orthorhombic Sc5MgIn6 (Immm, No. 71) / r2SCAN / elastic stiffness constant C44: 52.1 GPa / elastic stiffness constant C55: 36.9 GPa / elastic stiffness constant C66: 50.9 GPa
orthorhombic BiIn3Te4 (Immm, No. 71) / r2SCAN+rVV10 / electric field gradient V_zz at Bi: 13.5 ×10²¹ V/m² / η of the EFG at Bi: 0.11 / magnitude of the Bi quadrupole coupling constant: 137 MHz / frequency of the uppermost Bi NQR line: 22.9 MHz
orthorhombic CaAl2SiN4 (Pmn21, No. 31) / HSE06 / high-frequency dielectric constant ε_∞: 4.29 / optical index n: 2.07 / n_max − n_min: 0.018 / R (below E_g): 0.122 / electronic polarizability α_e: 11.4 Å³ per formula unit
Y10Sn3Sb3 (P-62m) / r2SCAN / imaginary part of the interband dielectric function at 3 eV: 12 / imaginary part of the interband dielectric function at 5 eV: 9.5
monoclinic Y3Al2Sn4 (C2/m, No. 12) / r2SCAN (remark: metallic, and in good metals electrons carry most of the heat) / K/μ: 1.71 / longitudinal sound velocity: 4.30 km/s / transverse sound velocity: 2.47 km/s / average sound speed v_avg: 2.74 km/s / Debye temp.: 277 K / minimum lattice contribution to the thermal conductivity: 0.59 W m⁻¹ K⁻¹
monoclinic Bi2MgMnO6 (P21/c, No. 14) / r2SCAN+U / avg. Bader charge (Bi): 1.97 e / avg. Bader charge (Mg): 1.76 e / avg. Bader charge (Mn): 2.00 e / avg. Bader charge (O): -1.28 e
orthorhombic MnFeSiO4 (Pnma, No. 62) / r2SCAN+U / averaged Mn self-IFC: 149 N/m / averaged Fe self-IFC: 143 N/m / averaged Si self-IFC: 708 N/m / averaged O self-IFC: 267 N/m
triclinic C6H4AgN3O3 (P-1, No. 2) / r2SCAN+rVV10 / K/μ: 2.04 / longitudinal sound velocity: 4.14 km/s / transverse sound velocity: 2.26 km/s / average sound speed v_avg: 2.52 km/s / Debye temp.: 352 K / minimum lattice contribution to the thermal conductivity: 1.1 W m⁻¹ K⁻¹